1. orthorhombic tellurium(IV) oxide (TeO2) in Fdd2, F on the O site (F_{O}), in the growth regime where the defect forms most readily: r2SCAN with HSE06 band edges (remark: further charges may be stable) formation energy at the VBM for charge state +1 -1.64 eV, formation energy at the VBM for charge state 0 1.25 eV, formation energy at the VBM for charge state -1 3.98 eV
2. rhombohedral Cr3GaHfSe8(01-12) surface in R3m, 2 Se termination above CrSe2, from the bulk band edges: hybrid DFT (HSE06) surface IP 5.93 eV